| compound | symmetry | theory | B0 [GPa] |
|---|---|---|---|
| SrCu(SeO₃)₂ | C2/c, monoclinic | r2SCAN meta-GGA | 50 |